rVV10 predicts that Ge2 S1 Se2 Sn2 Te1 [Pm] has a unit cell volume of 221.9 Å³ and a number of formula units Z of 1. DFT (r2SCAN) gives Hg2 S1 Se1 Te6 Zn6 [Cm] a unit-cell volume of 906.0 Å³ and a number of atoms in the cell of 32. DFT-PBE gives As2 Au1 La1 [P4/nmm] a volume of the unit cell of 181.7 Å³ and a number of atoms in the cell of 8. DFT (r2SCAN) gives TaNbO4 [I41/a] a unit-cell volume (96 atoms) of 1129 Å³. r2SCAN+U gives Am1 Ba1 Cu1 Fe1 O5 [P4mm] a cell volume V (9 atoms) of 118.7 Å³ and a volume per atom of 13.19 Å³. DFT-PBEsol predicts that B2 Ga1 In1 N4 [I4̄2m] has a cell volume (16 atoms) of 146.1 Å³ and a volume per atom of 9.133 Å³. DFT (LDA) gives C1 Ga2 Ru2 Y1 [P4/mmm] a conventional cell volume of 88.01 Å³ and a number of atoms in the cell of 6. HSE06+D3 gives O6 S1 U1 [P2₁/c] a unit-cell volume of 465.0 Å³ and a number of formula units Z of 4. r2SCAN+rVV10 gives Ru3Te5 [C2/c] a volume of the unit cell of 697.6 Å³ and a number of atoms in the cell of 32. DFT-PBEsol predicts that Ga6 Hf1 Ir2 Zr3 [R3m] has a unit cell volume (hexagonal axes, 36 atoms) of 589.1 Å³ and a volume per atom of 16.36 Å³. r2SCAN+D4 gives Bi1 Cd1 Te1 [R3̄m] a unit-cell volume (hexagonal axes) of 617.0 Å³ and a number of formula units Z of 6. DFT (r2SCAN) gives I2O5 [P21/c] a cell volume V of 440.0 Å³ and a number of atoms in the cell of 28. TPSS gives Pt2Cu [P63/mmc] a unit-cell volume of 85.46 Å³ and a number of atoms in the cell of 6. DFT (r2SCAN) gives Co2 Cu8 K3 S8 [I4/mmm] a unit cell volume of 738.4 Å³ and a number of formula units Z of 2. DFT (r2SCAN) predicts that Ti3Pd3SiGe2 [P-62m] has a unit cell volume of 137.2 Å³, a number of formula units Z of 1 and a volume per atom of 15.25 Å³. DFT (r2SCAN) gives Y4Ni3Al [Pmm2] a unit cell volume (Z = 1) of 170.0 Å³ and a volume per atom of 21.25 Å³. HSE06+D3 gives Ga4 S3 Se1 [Pm] a cell volume (8 atoms) of 183.4 Å³. hybrid DFT (HSE06) predicts that Ca1 N2 Zn2 [P3̄m1] has a volume of the unit cell of 61.65 Å³ and a number of formula units Z of 1. DFT-PBEsol predicts that Cu2 Lu1 Y1 [Fm3̄m] has a unit cell volume (16 atoms) of 309.3 Å³. r2SCAN+rVV10 predicts that Pd1 S2 Si1 Te1 [C2/m] has a unit cell volume (20 atoms) of 470.7 Å³ and a volume per atom of 23.53 Å³. DFT-PBE predicts that D022 TaGa₃ has a volume of the unit cell of 128.4 Å³ and a number of formula units Z of 2. DFT-PBEsol gives Ga1 In7 P1 Sb7 [Cm] a unit cell volume of 1040 Å³, a number of formula units Z of 2 and a volume per atom of 32.50 Å³. MACE-MPA-0 (machine-learned potential) predicts that CsAg3S2 [C2/m] has a volume of the unit cell of 607.3 Å³ and a number of atoms in the cell of 24. PET-OMat-S+D3(BJ) (machine-learned potential) predicts that Ba4 Hf1 O6 [R3̄c] has a unit cell volume (hexagonal axes) of 1218 Å³ and a number of atoms in the cell of 66. DFT (r2SCAN) gives B1 In4 Pt6 [R3̄m] a volume of the conventional unit cell (hexagonal axes, 33 atoms) of 602.9 Å³. r2SCANh gives Ca5 O6 V1 [C2/m] (remark: not the ground state) a unit cell volume (Z = 2) of 311.5 Å³. LAK gives δ-NbN a unit-cell volume of 90.79 Å³, a number of atoms in the cell of 8 and a volume per atom of 11.35 Å³. r2SCAN+U gives Cr1 F8 Ga1 Na2 [Cmmm] a cell volume V of 299.3 Å³ and a number of atoms in the cell of 24. r2SCAN+rVV10 predicts that Ge1 Sb1 Te1 [P3̄m1] has a cell volume of 174.7 Å³ and a number of atoms in the cell of 6. DFT (r2SCAN) predicts that Ga1 Tl2 Zr1 [I4/mmm] has a unit cell volume of 175.3 Å³ and a number of formula units Z of 2. CHGNet 0.3.0 (machine-learned potential) gives Al3 Ga1 N4 [P4̄3m] a unit cell volume of 87.23 Å³, a number of formula units Z of 1 and a volume per atom of 10.90 Å³. PET-OMat-S (machine-learned potential) predicts that 1:2 ordered perovskite Ba₃CoTa₂O₉ has a volume of the conventional unit cell of 211.8 Å³, a number of formula units Z of 1 and a volume per atom of 14.12 Å³.